First-principles data

Q: What does hybrid DFT (HSE06) give for interstitial Ag in amorphous Si2N2O (mean over sites) (remark: this method failed its lab check in oxides; a learned potential made the glass)?
A: The transition level ε(+/0) measured from the VBM is 3.04 eV, the transition level ε(+/0) measured down from the CBM is 1.64 eV, the transition level ε(0/-) measured from the VBM is 3.03 eV, the transition level ε(0/-) measured down from the CBM is 1.65 eV, the transition level ε(+/-) measured from the VBM is 3.04 eV and the transition level ε(+/-) measured down from the CBM is 1.65 eV.

Task: estimate the DFT (r2SCAN) result for SrMg4Si2 [P42/mnm].
Answer: colour parameter L* 80, CIE 1976 a* coordinate -1, colour coordinate b* 1 and chroma C* 1

Q: What does r2SCAN+rVV10 give for Ba₆Sb₃O [Cmc2₁, No. 36]?
A: The log-log slope of magnetic moment versus volume is -0.40 and the K is 25.0 GPa.

Q: What does r2SCAN+rVV10 give for the (101) surface plane of SrRh₂Sb₂ [P4/nmm, No. 129]?
A: The work function Φ is 3.27 eV.

Task: estimate the r2SCAN with HSE06 band edges result for O substituting for Cl in CdSbS₂Cl [Pnma, No. 62] (in the growth that favours it most) (remark: further charges may be stable).
Answer: formation energy with the Fermi level at midgap 1.28 eV

Q: What does DFT (r2SCAN) give for Sb substituting for Te in a sheet of WSTe (1 in 12)?
A: The energy of substitution is 1.39 eV.

Q: What does BEEF-vdW give for Ta₂Nb₂CN [P3m1, No. 156] (remark: doubtful: it includes the strain energy of another functional's geometry)?
A: The ΔHf is -0.68 eV per atom.

Task: estimate the rev-vdW-DF2 result for RuAgAuO₅ [Imm2, No. 44].
Answer: mean atomic volume 14.7 A^3/atom

Q: What does r2SCAN+U give for Ra₂La₂NiW₂O₁₂ [R-3m, No. 166]?
A: The W–O nearest-neighbor distance is 1.85 angstrom, the Ni–O nearest-neighbor distance is 2.05 angstrom, the La–O nearest-neighbor distance is 2.61 angstrom and the Ra–O nearest-neighbor distance is 2.89 angstrom.

Task: estimate the DFT (r2SCAN) result for BaPtZn₃ [Imma, No. 74].
Answer: Ba 5p electron count per atom (filled states) 6.0, barium 5p band centre (filled states only, Fermi level at zero) -14.22 eV, Pt 5d electron count per atom (filled states) 9.4, platinum 5d band centre (filled states only, Fermi level at zero) -3.56 eV, Zn 3d electron count per atom (filled states) 10 and zinc 3d band centre (filled states only, Fermi level at zero) -7.44 eV

Task: estimate the r2SCAN+rVV10 result for K2TlGdI6 [C2].
Answer: size of the spin moment per gadolinium atom with spin-orbit interaction included 6.98 μB and net μ_spin (SOC) 6.98 μB per formula unit

Q: What does DFT (PBEsol) give for FePTe [P2₁/c, No. 14]?
A: The mean atomic volume is 16.1 A^3/atom.

Q: What does AM05 give for YbVO4 [I41/amd]?
A: The magnetic moment is 0.17 μB per atom.

Q: What does DFT (r2SCAN) give for ThCu6Al6 [Immm]?
A: The compression modulus is 126 GPa.

Q: What does DFT (r2SCAN) give for YPd₇Ga₂ [I4/mmm, No. 139]?
A: The colour parameter L* is 81, the CIE 1976 a* coordinate is -2, the colour coordinate b* is 6 and the chroma C* is 6.

Task: estimate the DFT (r2SCAN) result for NdTaO4 [P2/c] (at 300 K).
Answer: median phonon mean free path for heat conduction 37 nm, v_median of heat-carrying phonons 2.8 km s⁻¹ and median τ of heat-carrying phonons 12 ps

Q: What does r2SCAN+rVV10 give for La₇BiSb₂N₂ [I4/mmm, No. 139]?
A: The 400–700 nm absorption cross section per volume of a sphere in water in the small-particle limit is 14 μm²/μm³ and the 700–1350 nm absorption cross section per volume of a sphere in water in the small-particle limit is 15 μm²/μm³.

Task: estimate the DFT (PBEsol) result for NaBO₂ [I-42d, No. 122].
Answer: electron band mass 0.56 m_0

Q: What does DFT (r2SCAN) give for AuGe₂SiP₄ [Fmm2, No. 42]?
A: The Au 5d electron count per atom (filled states) is 9.5, the gold 5d band centre (filled states only, Fermi level at zero) is -5.36 eV, the Ge 4s electron count per atom (filled states) is 1.4, the germanium 4s band centre (filled states only, Fermi level at zero) is -10.15 eV, the Ge 4p electron count per atom (filled states) is 2.4 and the Si 3p electron count per atom (filled states) is 2.4.

Q: What does LAK give for KScNb2O6 [I-42m]?
A: The theoretical VBM–CBM gap is 0.00 eV.

Q: What does DFT (PBEsol) give for Mg₂PtAg [P4/mmm, No. 123]?
A: The lowest ω_opt(Γ) (< 0 if imaginary) is 84.00 cm⁻¹, the ab-plane electron-phonon resistivity at 300 K is 5.697 uOhm cm, the phonon contribution to the c-axis resistivity at 300 K is 4.970 uOhm cm, the EPC constant λ is 0.246 and the electron MFP at 300 K is 21.76 nm.

Q: What does hybrid DFT (HSE06) give for Hf₂IrCuSn₂ [P-4m2, No. 115]?
A: The theoretical smallest valence-to-conduction band separation at the same k-point is 0.32 eV.

Task: estimate the SevenNet-l3i5 (machine-learned potential) result for PtAuNiGa [P4/mmm] (2 + 2 superlattice).
Answer: ΔHf -0.28 eV per atom

Task: estimate the r2SCAN+rVV10 with HSE06 band edges result for a Mg self-interstitial in Na₁₄Mg₂Te₉ [P-3, No. 147] (remark: further charges may be stable).
Answer: number of unpaired spins in charge state +2 0.00, number of unpaired spins in charge state +1 1 and number of unpaired spins in charge state 0 0.00